C$_{18}$H$_{19}$NO$_2$ (P$\bar{1}$) / r2SCAN+rVV10 / valence-band separation E$_{v1}$ − E$_{v2}$ 0.09 eV